DFT results

- Rb8I3BrCl4 in R-3m: r2SCAN+rVV10 I-site V_zz 3.50 ×10²¹ V/m², (V_xx − V_yy)/V_zz at the I site 0.44, absolute value of eQV_zz/h at the iodine nucleus 58.2 MHz, highest nuclear quadrupole resonance frequency of iodine 16.8 MHz, Br-site V_zz 2.64 ×10²¹ V/m², (V_xx − V_yy)/V_zz at the Br site 0.00
- Cu2FeO4 in Imma: r2SCAN+U energy above the convex hull 80 meV per atom, D_calc 5.73 g/cm³
- Hg2Zn3S2Te3 in R3m, applied [1-100]–[11-20] shear of +1.5%: r2SCAN strain energy 0.358 meV per atom, stress in shear 0.300 GPa
- BiMgRuO6 in P-31c, at 600 K: r2SCAN median mean free path of heat-carrying phonons 12 nm, thermal-conductivity-weighted median phonon group velocity 2.6 km/s, median lifetime of heat-carrying phonons 4.4 ps
- MgZnS2 in P-4m2, evaluated at temperature T = 600 K: r2SCAN frequency ω at which the normalized cumulative κ_L of 100 nm grains reaches 50% 79 cm^-1, frequency ω at which the normalized cumulative κ_L of 100 nm grains reaches 90% 154 cm^-1
- V4Zn in I4/mmm: r2SCAN volume 13.8 Å³ per atom
- Y2Rh3Ge5 (010) surface in Ibam, terminated by Ge over Rh: r2SCAN directionally averaged tensile surface stress 1.2 N/m
- Al3BC3 in P63/mmc: r2SCAN bulk modulus divided by modulus of rigidity 2.55, longitudinal wave velocity 9.53 km/s, transverse wave speed c_T 4.83 km/s, average speed of sound 5.42 km/s, Debye temperature θ_D 718 K, glass limit of κ_lat 2.1 W m-1 K-1